Simulation summary

compound & symmetry & case & functional & remark & result \\
\hline
hexagonal tungsten carbide & - & holes & HSE06 with spin–orbit coupling & - & Seebeck coefficient S at T = 300 K and doping concentration 1e+18 cm⁻³ 2 uV/K; Seebeck coefficient S at T = 300 K and doping concentration 1e+19 cm⁻³ 2 uV/K; Seebeck coefficient S at T = 300 K and doping concentration 1e+20 cm⁻³ 2 uV/K; Seebeck coefficient S at T = 300 K and doping concentration 1e+21 cm⁻³ 10 uV/K \\
ordered Hf$_{0.75}$Zr$_{0.25}$S$_{2}$ & R$\bar{3}$m & electrons & HSE06 with spin–orbit coupling & - & Seebeck coefficient S at T = 300 K and doping concentration 1e+18 cm⁻³ -527 uV/K; Seebeck coefficient S at T = 300 K and doping concentration 1e+19 cm⁻³ -332 uV/K; Seebeck coefficient S at T = 300 K and doping concentration 1e+20 cm⁻³ -158 uV/K; Seebeck coefficient S at T = 300 K and doping concentration 1e+21 cm⁻³ -46 uV/K \\
N1 Sb1 Sr3 & P6$_{3}$/mmc & electrons & r2SCAN with spin–orbit coupling & - & Seebeck coefficient S at T = 300 K and doping concentration 1e+18 cm⁻³ -496 uV/K; Seebeck coefficient S at T = 300 K and doping concentration 1e+19 cm⁻³ -300 uV/K; Seebeck coefficient S at T = 300 K and doping concentration 1e+20 cm⁻³ -131 uV/K; Seebeck coefficient S at T = 300 K and doping concentration 1e+21 cm⁻³ -31 uV/K \\
Cd1 Cu2 S2 Si1 Te2 & C2 & holes & r2SCAN with spin–orbit coupling & The undoped crystal's own electrons and holes change the coefficient by 10 μV/K or more up to 10¹⁸ per cm³ at 900 K, and the second set's often at heavier doping and lower temperature too. Those values hang on the gap, and on giving electrons and holes the same relaxation time. r2SCAN usually makes a gap too narrow. HSE06 gives these bands a gap of 1.55 eV & Seebeck coefficient S at T = 300 K and doping concentration 1e+18 cm⁻³ 425 uV/K; Seebeck coefficient S at T = 300 K and doping concentration 1e+19 cm⁻³ 238 uV/K; Seebeck coefficient S at T = 300 K and doping concentration 1e+20 cm⁻³ 116 uV/K; Seebeck coefficient S at T = 300 K and doping concentration 1e+21 cm⁻³ 79 uV/K \\
scandium(III) telluride (Sc$_{2}$Te$_{3}$) & Fddd & holes & HSE06 with spin–orbit coupling & - & Seebeck coefficient S at T = 300 K and doping concentration 1e+18 cm⁻³ 361 uV/K; Seebeck coefficient S at T = 300 K and doping concentration 1e+19 cm⁻³ 178 uV/K; Seebeck coefficient S at T = 300 K and doping concentration 1e+20 cm⁻³ 53 uV/K \\
As4 Ge1 Se8 & F$\bar{4}$3m & holes & r2SCAN with spin–orbit coupling & The undoped crystal's own electrons and holes change the coefficient by 10 μV/K or more up to 10¹⁸ per cm³ at 600 K and up to 10¹⁹ at 900 K, and the second set's often at heavier doping and lower temperature too. Those values, of which some even have their sign reversed, hang on the gap, and on giving electrons and holes the same relaxation time. r2SCAN usually makes a gap too narrow. HSE06 gives these bands a gap of 0.85 eV & Seebeck coefficient S at T = 300 K and doping concentration 1e+18 cm⁻³ 584 uV/K; Seebeck coefficient S at T = 300 K and doping concentration 1e+19 cm⁻³ 388 uV/K; Seebeck coefficient S at T = 300 K and doping concentration 1e+20 cm⁻³ 205 uV/K; Seebeck coefficient S at T = 300 K and doping concentration 1e+21 cm⁻³ 58 uV/K \\
ordered Bi$_{2}$Se$_{1.5}$S$_{1.5}$ & Pmc2$_{1}$ & electrons & r2SCAN with spin–orbit coupling & The undoped crystal's own electrons and holes change the coefficient by 10 μV/K or more up to 10¹⁸ per cm³ at 900 K, and the second set's often at heavier doping and lower temperature too. Those values hang on the gap, and on giving electrons and holes the same relaxation time. r2SCAN usually makes a gap too narrow. HSE06 gives these bands a gap of 1.11 eV & Seebeck coefficient S at T = 300 K and doping concentration 1e+18 cm⁻³ -503 uV/K; Seebeck coefficient S at T = 300 K and doping concentration 1e+19 cm⁻³ -307 uV/K; Seebeck coefficient S at T = 300 K and doping concentration 1e+20 cm⁻³ -124 uV/K; Seebeck coefficient S at T = 300 K and doping concentration 1e+21 cm⁻³ -24 uV/K \\
monoclinic silver antimony sulfide & C2/c & holes & HSE06 with spin–orbit coupling & - & Seebeck coefficient S at T = 300 K and doping concentration 1e+18 cm⁻³ 663 uV/K; Seebeck coefficient S at T = 300 K and doping concentration 1e+19 cm⁻³ 465 uV/K; Seebeck coefficient S at T = 300 K and doping concentration 1e+20 cm⁻³ 274 uV/K; Seebeck coefficient S at T = 300 K and doping concentration 1e+21 cm⁻³ 105 uV/K \\
Cs3OCl & Pnma & holes & r2SCAN with spin–orbit coupling & The holes are so heavy that they may hop rather than move in bands, which the calculation assumes & Seebeck coefficient S at T = 300 K and doping concentration 1e+18 cm⁻³ 788 uV/K; Seebeck coefficient S at T = 300 K and doping concentration 1e+19 cm⁻³ 590 uV/K; Seebeck coefficient S at T = 300 K and doping concentration 1e+20 cm⁻³ 391 uV/K; Seebeck coefficient S at T = 300 K and doping concentration 1e+21 cm⁻³ 188 uV/K \\
cesium iodate (CsIO$_{3}$) & R3m & holes & HSE06 with spin–orbit coupling & - & Seebeck coefficient S at T = 300 K and doping concentration 1e+18 cm⁻³ 502 uV/K; Seebeck coefficient S at T = 300 K and doping concentration 1e+19 cm⁻³ 306 uV/K; Seebeck coefficient S at T = 300 K and doping concentration 1e+20 cm⁻³ 128 uV/K; Seebeck coefficient S at T = 300 K and doping concentration 1e+21 cm⁻³ 36 uV/K \\
Cs2 P1 Se5 & P$\bar{1}$ & holes & r2SCAN with spin–orbit coupling & - & Seebeck coefficient S at T = 300 K and doping concentration 1e+18 cm⁻³ 623 uV/K; Seebeck coefficient S at T = 300 K and doping concentration 1e+19 cm⁻³ 424 uV/K; Seebeck coefficient S at T = 300 K and doping concentration 1e+20 cm⁻³ 227 uV/K; Seebeck coefficient S at T = 300 K and doping concentration 1e+21 cm⁻³ 47 uV/K \\
As1 Cu3 S4 & P$\bar{4}$3m & electrons & r2SCAN with spin–orbit coupling & The undoped crystal's own electrons and holes change the coefficient by 10 μV/K or more up to 10²¹ per cm³ at 300 K, up to 10²¹ at 600 K and up to 10²¹ at 900 K, and the second set's often at heavier doping and lower temperature too. Those values, of which some even have their sign reversed, hang on the overlap, and on giving electrons and holes the same relaxation time. r2SCAN can close a real gap. HSE06 gives these bands no gap & Seebeck coefficient S at T = 300 K and doping concentration 1e+18 cm⁻³ 22 uV/K; Seebeck coefficient S at T = 300 K and doping concentration 1e+19 cm⁻³ 22 uV/K; Seebeck coefficient S at T = 300 K and doping concentration 1e+20 cm⁻³ 22 uV/K; Seebeck coefficient S at T = 300 K and doping concentration 1e+21 cm⁻³ 18 uV/K \\
B2 S4 Sn1 & Cccm & electrons & r2SCAN with spin–orbit coupling & - & Seebeck coefficient S at T = 300 K and doping concentration 1e+18 cm⁻³ -562 uV/K; Seebeck coefficient S at T = 300 K and doping concentration 1e+19 cm⁻³ -366 uV/K; Seebeck coefficient S at T = 300 K and doping concentration 1e+20 cm⁻³ -191 uV/K; Seebeck coefficient S at T = 300 K and doping concentration 1e+21 cm⁻³ -77 uV/K \\
ordered Sr$_{0.5}$Ca$_{0.5}$O & P4/mmm & holes & HSE06 with spin–orbit coupling & - & Seebeck coefficient S at T = 300 K and doping concentration 1e+18 cm⁻³ 665 uV/K; Seebeck coefficient S at T = 300 K and doping concentration 1e+19 cm⁻³ 469 uV/K; Seebeck coefficient S at T = 300 K and doping concentration 1e+20 cm⁻³ 287 uV/K; Seebeck coefficient S at T = 300 K and doping concentration 1e+21 cm⁻³ 148 uV/K \\
Cr1 F1 O4 Y1 & C2/m & holes & HSE06 with spin–orbit coupling & The holes are so heavy that they may hop rather than move in bands, which the calculation assumes & Seebeck coefficient S at T = 300 K and doping concentration 1e+18 cm⁻³ 775 uV/K; Seebeck coefficient S at T = 300 K and doping concentration 1e+19 cm⁻³ 577 uV/K; Seebeck coefficient S at T = 300 K and doping concentration 1e+20 cm⁻³ 379 uV/K; Seebeck coefficient S at T = 300 K and doping concentration 1e+21 cm⁻³ 180 uV/K \\
CdC4N2H4Cl2 & C2/m & holes & r2SCAN with spin–orbit coupling & - & Seebeck coefficient S at T = 300 K and doping concentration 1e+18 cm⁻³ 637 uV/K; Seebeck coefficient S at T = 300 K and doping concentration 1e+19 cm⁻³ 440 uV/K; Seebeck coefficient S at T = 300 K and doping concentration 1e+20 cm⁻³ 248 uV/K; Seebeck coefficient S at T = 300 K and doping concentration 1e+21 cm⁻³ 106 uV/K \\